Task: estimate the PBEsol+DMFT result for PdCo₄ in I4/m, tetragonal.
Answer: electronic specific heat coefficient 82.95 mJ/(mol K²)

Q: What does PBEsol+DMFT give for Hf₆CoSe₂ in P6̄2m, hexagonal?
A: The electronic specific heat coefficient is 11.565 mJ/(mol K²).

Q: What does PBEsol+DMFT give for ZrMo₂Ga₄ in I4/mmm, tetragonal?
A: The electronic specific heat coefficient is 8.652 mJ/(mol K²).

Task: estimate the PBEsol+DMFT result for Y₅Mo₂S₁₂ in C2/m, monoclinic.
Answer: electronic specific heat coefficient 26.32 mJ/(mol K²)

Q: What does PBEsol+DMFT give for ε-Ti₂N?
A: The electronic specific heat coefficient is 4.392 mJ/(mol K²).

Task: estimate the PBEsol+DMFT result for TiGe in P2₁3, cubic.
Answer: electronic specific heat coefficient 5.620 mJ/(mol K²)

Q: What does PBEsol+DMFT give for HfTiZr₂O₂ in P1, triclinic?
A: The electronic specific heat coefficient is 4.884 mJ/(mol K²).

Task: estimate the PBEsol+DMFT result for Hf₂TiC₃ in I4/mmm, tetragonal.
Answer: electronic specific heat coefficient 1.920 mJ/(mol K²)

Task: estimate the PBEsol+DMFT result for CaTaNbRu₃ in I4/mmm, tetragonal.
Answer: electronic specific heat coefficient 4.974 mJ/(mol K²)

Q: What does PBEsol+DMFT give for the (11-20) surface of PbRu2O6 in P-31m (10.5 Å film)?
A: The electronic specific heat coefficient is 15.561 mJ/(mol K²).

Q: What does PBEsol+DMFT give for cubic BaNbO₃?
A: The electronic specific heat coefficient is 4.425 mJ/(mol K²).

Task: estimate the PBEsol+DMFT result for PtNiGeSi in Pmn2₁, orthorhombic.
Answer: electronic specific heat coefficient 3.136 mJ/(mol K²)

Task: estimate the PBEsol+DMFT result for a (100)-oriented Co₃Si surface in Pmmn, orthorhombic (5.9 Å slab).
Answer: electronic specific heat coefficient 62.24 mJ/(mol K²)

Q: What does PBEsol+DMFT give for anti-CdI2-type Ti₂O?
A: The electronic specific heat coefficient is 2.940 mJ/(mol K²).

Q: What does PBEsol+DMFT give for a 2D sheet of ZrVS₂Se₂ in P2/m, monoclinic (1L)?
A: The electronic specific heat coefficient is 29.118 mJ/(mol K²).

Task: estimate the PBEsol+DMFT result for VFe₅C₂ in P2₁, monoclinic.
Answer: electronic specific heat coefficient 68.048 mJ/(mol K²)